- La₃LuN₂Se₂F₂ (Cm): PET-MAD-S 1.6 (machine-learned potential) unit-cell volume (Z = 2) 425.9 Å³
- NiAs-type MgSe: DFT (LDA) volume of the unit cell 78.55 Å³, number of formula units Z 2
- SrV₂Hg₂ (C2/m): DFT-PBE unit cell volume (20 atoms) 464.8 Å³, volume per atom 23.24 Å³
- Br (Cmce): PET-MAD-S 1.6+D3(BJ) (machine-learned potential) conventional cell volume 250.1 Å³, number of atoms in the cell 8
- ErHf₄Mn₅Sn₅ (R3m): DFT-PBE volume of the unit cell (hexagonal axes) 969.3 Å³, number of formula units Z 3
- PdAu (R3̄m): EAM (force field) unit cell volume (hexagonal axes) 95.06 Å³, number of atoms in the cell 6
- ZrW₃Fe₈ (P3m1): DFT (r2SCAN) unit cell volume (12 atoms) 160.7 Å³
- Mn₃GaN₃ (Cm): DFT (r2SCAN) volume of the unit cell 161.6 Å³, number of atoms in the cell 14